First-principles data

- rhombohedral MnGe₆Se₈ (R3̄, no. 148): r²SCAN+rVV10 gap slope with pressure -165 meV/GPa, theoretical gap slope with log volume 3.75 eV, theoretical least direct gap slope with log volume 3.35 eV, log moment slope with log volume -0.09, hydrostatic bulk modulus 22.7 GPa
- cubic OsCd₂H₆ (Fm3̄m, no. 225): r²SCAN shifted to the HSE06 gap onset of direct absorption at 10 per μm 4.09 eV, direct absorption at 589 nm 0.00 per μm, efficiency of an ideal solar cell 0.5 μm thick by direct absorption 0.0 %
- trigonal Cs₂HoTmO₄ (P3̄m1, no. 164): DFT (r2SCAN) distance to the next valence band 0.08 eV
- tetragonal Tl₂CdSnS₄ (I4̄2m, no. 121): r²SCAN+rVV10 vibrational free energy (50 K) 25 meV/atom, vibrational free energy (100 K) 17 meV/atom, vibrational free energy (200 K) -11 meV/atom, vibrational free energy (298 K) -51 meV/atom, vibrational free energy (600 K) -214 meV/atom, vibrational free energy (1000 K) -490 meV/atom
- tin zinc indium zirconium oxide glass (Zn/(Sn+Zn+In+Zr) = 0.22, In/(Sn+Zn+In+Zr) = 0.12, Zr/(Sn+Zn+In+Zr) = 0.06): r²SCAN+rVV10 (remark: a learned potential made the glass) density 6.389 g/cm³, Young's modulus 127.846 GPa, mean coordination of the cations 5.606, mean bond length 2.072 Å, formation energy -1.856 eV/atom
- orthorhombic TiRh₅ (Cmmm, no. 65), at 15 GPa: DFT (PBEsol) volume 13.0 Å³ per atom
- T2-phase Ta₅GeB₂, neutral germanium monovacancy, at the Ge-rich extreme: DFT (r2SCAN) (remark: ends as B on Ge's site beside a vacancy of B) change of net moment 0.0 μB
- Ge–Sb–Te–S glass (33 at.% Ge, 26 at.% Sb, 30 at.% Te and 11 at.% S): r²SCAN+rVV10 (remark: a learned potential made the glass; its conductivities tend to be high) Cahill-Pohl minimum thermal conductivity at 300 K 0.32 W/(m K), Cahill-Pohl minimum thermal conductivity at high temperature 0.33 W/(m K), longitudinal speed of sound 2.70 km/s, transverse speed of sound 1.49 km/s